First-principles data

Formula & Symmetry & Theory & Result \\
\hline
NiLi$_{3}$H$_{6}$ & C2/m & PET-OMat-S (machine-learned potential) & cell volume 156.5 Å³; number of formula units Z 2 \\
Ti$_{2}$ZrBa$_{3}$O$_{9}$ & Pmm2 & PET-MAD-S 1.6 (machine-learned potential) & cell volume 204.9 Å³; number of atoms in the cell 15 \\
scheelite-type SrMoO4 & I41/a & DFT (r2SCAN) & cell volume (Z = 4) 351.1 Å³ \\
C$_{10}$H$_{10}$F$_{6}$ClN$_{2}$P & C2/m & r2SCAN+D3(BJ) & cell volume (60 atoms) 679.3 Å³ \\
Cu$_{2}$V & Cmcm & DFT (PBEsol) & cell volume (12 atoms) 144.5 Å³ \\
trigonal V2SSeTe2 & P3m1, #156 & BEEF-vdW & cell volume 143.1 Å³; number of formula units Z 1; volume per atom 23.84 Å³ \\
Ir$_{4}$SiGe$_{3}$ & Pm & PET-OMat-S (machine-learned potential) & cell volume (8 atoms) 125.4 Å³ \\
CoLaBaS$_{4}$ & I4mm & hybrid DFT (HSE06) & cell volume 317.8 Å³; number of formula units Z 2; volume per atom 22.70 Å³ \\